Formula & Space group & Functional & Remark & Result \\
\hline
Sc4Sn3O12 & P-1 & r2SCAN+rVV10 & - & magnetic moment 0.00 μB per formula unit \\
CuAlGeTe$_{4}$ & I-4, No. 82 & r2SCANh & - & total spin moment 0.00 μB/formula unit \\
Eu$_{2}$H$_{3}$F & P-3m1, No. 164 & r²SCAN & another spin order may be lower & net magnetic moment 14.00 μB per formula unit \\
Li$_{5}$Ge$_{3}$Sb & Amm2, No. 38 & PBEsol & - & net magnetic moment 0.00 μB per formula unit \\
GdCl2 & P2/c & r2SCAN+rVV10 & - & magnetic moment 0.00 μB per formula unit \\
barium hafnium titanium oxide (Ba$_{2}$HfTiO$_{6}$) & Fm-3m, No. 225 & HSE06 & - & net moment per formula unit 0.00 μB \\
PrNbO4 & C2/c & HSE06 & 4f moments left out & net moment 0.00 μB/formula unit \\
CdSnGeAsP & Pm, No. 6 & HSE06 & - & total spin moment 0.00 μB/formula unit \\
calcium manganese oxide (CaMn$_{2}$O$_{5}$) & Pmmn, No. 59 & HSE06 & not the ground state & net magnetic moment 6.0 μB per formula unit \\
scandium nickel silicide (ScNiSi$_{2}$) & Pnma, No. 62 & r²SCAN & - & total magnetic moment 0.00 μB per formula unit \\
intermetallic Ba$_{2}$Tl$_{3}$Sn & Cm, No. 8 & r²SCAN & - & total magnetic moment per formula unit 0.00 μB \\
FePd2PtNi4 & P2/m & r²SCAN & another spin order may be lower & magnetic moment 7.51 μB per formula unit \\
Be$_{2}$AsI & I-42d, No. 122 & HSE06+D3 & - & total spin moment per formula unit 0.00 μB \\
Ta$_{2}$NiB$_{2}$H & P4/mbm, No. 127 & r²SCAN & - & magnetic moment 0.00 μB per formula unit \\
rutile TiO$_{2}$ & - & PBEsol & - & total spin moment 0.00 μB/formula unit \\
Nb13Sb3 & Fm-3 & PBE & - & net moment 0.00 μB/formula unit \\
AuSbTe$_{3}$ & P-1, No. 2 & r2SCAN+rVV10 & - & total magnetic moment 0.00 μB/formula unit \\
AgCaTeF & P4/nmm, No. 129 & r2SCAN+rVV10 & - & total spin moment 0.00 μB per formula unit \\
Cd$_{2}$TeSe & I-42d, No. 122 & HSE06 & - & net magnetic moment 0.00 μB per formula unit \\
Li4AgTiSi2O9 & P4mm & HSE06 & - & net magnetisation per formula unit 0.00 μB \\
TiNbMoCo & F-43m & BEEF-vdW & - & net moment 0.31 μB/formula unit \\
hafnium selenide (Hf$_{2}$Se) & P6$_{3}$/mmc, No. 194 & r²SCAN & - & total magnetic moment 0.00 μB per formula unit \\
SrBiFeTiO$_{6}$ & R3, No. 146 & PBEsol+SOC & not the ground state & magnetic moment per formula unit 4.99 μB \\
Fe2Co2Ni3 & Cmmm & HSE06 & another spin order may be lower & magnetic moment 11.84 μB/formula unit \\
nickel bismuth lead oxide (NiBi$_{2}$PbO$_{6}$) & R3, No. 146 & PBEsol0 & other calculations of this phase find no net moment & magnetic moment 2.0 μB/formula unit \\
Sb$_{10}$S$_{3}$ & R-3m, No. 166 & r2SCAN+D4 & - & magnetic moment 0.00 μB per formula unit \\
intermetallic Y$_{2}$FeNi & P4/mmm, No. 123 & PBEsol+SOC & another spin order may be lower & total spin moment 1.59 μB/formula unit \\
rubidium copper fluoride (RbCuF$_{3}$) & C222$_{1}$, No. 20 & r²SCAN & - & magnetic moment 0.00 μB per formula unit \\
lanthanum iron silicide (LaFe$_{2}$Si) & R3m, No. 160 & HSE06 & - & magnetic moment 4.09 μB per formula unit \\
ZrNbI$_{4}$Br & P-1, No. 2 & r2SCAN+D4 & - & total spin moment 0.00 μB per formula unit \\
K2Bi2Cr2O7 & C2/m & PBE+U & - & net moment 0.00 μB/formula unit \\
YScSe3 & Pnma & r²SCAN & - & total magnetic moment per formula unit 0.00 μB \\